Computed values

Q: What does DFT-r2SCAN give for orthorhombic Al9Cu2Y3 (space group Immm, No. 71)?
A: The Bader partial charge averaged over Y sites is 1.50 e, the Bader partial charge averaged over Cu sites is -1.64 e and the Bader partial charge averaged over Al sites is -0.14 e.

Q: What does DFT-r2SCAN give for BaSr2In4 (space group Immm)?
A: The real relative permittivity (n² − k²) at 633 nm is -5.2 and the imaginary dielectric function ε2(633 nm) is 22.

Task: estimate the r2SCAN+rVV10 result for SnTe (111) on top of hexagonal BN (0001).
Answer: ideal work of separation 0.205 J m⁻², minimum distance across the interface d_min 3.46 Å and interface dipole 0.282 eV

Task: estimate the r2SCAN+U result for monoclinic NiLiF4 (space group C2/m, No. 12).
Answer: largest sphere-integrated spin magnetisation 0.94 μB